Simulation summary

formula & space group & method & result \\
\hline
Cs2LaF5 & Cmcm & PBE0 & unit-cell volume (Z = 4) 749.1 Å³ \\
NiMn2O6 & P-31m, No. 162 & DFT-PBE & unit-cell volume (Z = 1) 116.0 Å³; volume per atom 12.89 Å³ \\
GaAlBAs3 & Cm & DFT-r2SCAN & unit-cell volume 234.2 Å³; number of atoms in the cell 12 \\
Ta3Zr3CN2 & P3m1, No. 156 & BLYP & unit-cell volume (Z = 1) 139.5 Å³; volume per atom 15.50 Å³ \\
Mg3ZnCd4S8 & Pm, No. 6 & DFT (LDA) & unit-cell volume 360.5 Å³; number of formula units Z 1; volume per atom 22.53 Å³ \\
Gd2O3 & P63mc, No. 186 & DFT-r2SCAN & unit-cell volume 286.2 Å³; number of atoms in the cell 20 \\
MoCrB8 & C2/m & DFT-PBE & unit-cell volume (Z = 2) 160.0 Å³; volume per atom 8.001 Å³ \\
HfZr2TiO8 & Pmm2, No. 25 & LDA+U & unit-cell volume (12 atoms) 125.3 Å³; volume per atom 10.45 Å³ \\
BaZnOPo & P63mc, No. 186 & PBEsol+U & unit-cell volume (Z = 2) 207.5 Å³; volume per atom 25.93 Å³ \\
Co2PdPt & P4/mmm, No. 123 & DFT-r2SCAN & unit-cell volume (4 atoms) 53.38 Å³; volume per atom 13.34 Å³ \\
TaSn & P6/mmm & PET-OMat-S (machine-learned potential) & unit-cell volume (Z = 3) 140.4 Å³; volume per atom 23.40 Å³ \\
Heusler Co2MnSi & Fm-3m, No. 225 & HSE06+D3 & unit-cell volume (Z = 4) 169.1 Å³ \\
YScPt2Ga10 & Pmmm & optB88-vdW & unit-cell volume 262.4 Å³; number of atoms in the cell 14 \\
Sc6HfZr & Pmm2 & MACE-MPA-0 (machine-learned potential) & unit-cell volume (8 atoms) 186.3 Å³ \\
LaPdSb & F-43m, No. 216 & DFT-r2SCAN & unit-cell volume 318.4 Å³; number of formula units Z 4 \\
RbBS2 & R-3c & r2SCAN+rVV10 & unit-cell volume (hexagonal axes) 1907 Å³; number of formula units Z 18 \\
RhAlCu2 & Pmm2, No. 25 & PET-OMAD-S (machine-learned potential) & unit-cell volume 101.6 Å³; number of atoms in the cell 8; volume per atom 12.70 Å³ \\
YTaO4 & P-4m2 & DFT (LDA) & unit-cell volume 65.82 Å³; number of atoms in the cell 6 \\
half-Heusler MgPtSb & - & DFT-HSE06 & unit-cell volume 247.5 Å³; number of atoms in the cell 12 \\
MgEu4Rh & F-43m, No. 216 & PBE+U & unit-cell volume (96 atoms) 3256 Å³ \\
Al7P5Sb2 & R3m & r2SCAN+D4 & unit-cell volume (hexagonal axes, 42 atoms) 951.0 Å³ \\
GeSi3 & Pna21, No. 33 & DFT-r2SCAN & unit-cell volume 331.5 Å³; number of atoms in the cell 16 \\
IrRhAl2 & P3m1, No. 156 & DFT-r2SCAN & unit-cell volume (Z = 1) 57.74 Å³ \\
Cs2PbCl2Br2 & I4/mmm, No. 139 & BEEF-vdW & unit-cell volume (Z = 2) 617.9 Å³ \\
PrCr2Al20 & Fd-3m & DFT-r2SCAN & unit-cell volume (Z = 8) 2997 Å³; volume per atom 16.29 Å³ \\
Ru2AgCu5 & P4/mmm, No. 123 & MS1 & unit-cell volume 101.8 Å³; number of formula units Z 1 \\
Bi4AlGa3O12 & P2, No. 3 & DFT-r2SCAN & unit-cell volume 276.5 Å³; number of atoms in the cell 20; volume per atom 13.82 Å³ \\
Mn2AgAl3 & P4/mmm, No. 123 & PET-OMat-S (machine-learned potential) & unit-cell volume 85.83 Å³; number of atoms in the cell 6 \\
Cu2C2N2SeS & Pm, No. 6 & MACE-MPA-0 (machine-learned potential) & unit-cell volume 151.1 Å³; number of formula units Z 1 \\
Pr3MgIn2 & P-3m1, No. 164 & DFT-r2SCAN & unit-cell volume 357.6 Å³; number of formula units Z 2 \\
Ca2LaY & P4mm, No. 99 & DFT-PBEsol & unit-cell volume 145.3 Å³; number of atoms in the cell 4 \\
In2BSb3 & P3m1 & DFT-PBEsol & unit-cell volume 345.5 Å³; number of atoms in the cell 12 \\